Task: estimate the PET-OMAD-S+D3(BJ) (machine-learned potential) result for a 2D form of MgHgI4 (P2_1/m) (2 layers thick).
Answer: cleavage energy 0.3 J/m2

Task: estimate the r2SCAN result for Li2CuN (P6_3/mmc).
Answer: D_calc 4.24 g cm⁻³, cohesion energy 3.08 eV atom⁻¹ and D(E_F) 0.089 per eV per atom

Q: What does strained cells' levels (r2SCAN, without spin-orbit coupling) give for LaCuOS (lanthanum copper oxysulfide) (P4/nmm) (temperature: 300, bands: hse06, carriers: holes, doping: 19)?
A: The deformation potential E_def of the valence band is 2.0 eV.

Task: estimate the r2SCAN+U result for Lu5Cr3O12 (P1).
Answer: volume 12 Å³ per atom